First-principles data

According to r2SCAN, the (310) surface of γ-Au5Zn8 (I-43m) has a γ_surf of 0.95 J m⁻².
At the r2SCAN level, the (100) face of Zn2Ge3O8 (Pmn2_1) shows a γ_surf of 1.22 J m⁻².
According to r2SCAN+rVV10, the (0001) face of HfW17S36 (P-6m2) has a γ_surf of 0.20 J m⁻².
According to PBEsol, the (101) face of Ti2Fe4GeSi (P4/mmm) (spin polarization neglected) (remark: may be polar) has a γ_surf of 3.28 J m⁻².
According to mBEEF, the (10-10) face of Hf2AlB6 (P6/mmm) (film thickness 13.9 Å) (remark: doubtful: it includes the strain energy of another functional's geometry) has a γ_surf of 3.35 J m⁻².
At the r2SCAN+rVV10 level, the (01-12) face of caesium nitrate (R3m) (remark: may be polar) shows a γ_surf of 0.30 J m⁻².
At the PBEsol level, the (100) face of HfTaAu (P4/nmm) (film thickness 6.9 Å) shows a γ_surf of 2.41 J m⁻².
According to r2SCAN, the (112) face of Ti4TaAl3 (I4/mcm) has a γ_surf of 2.10 J m⁻².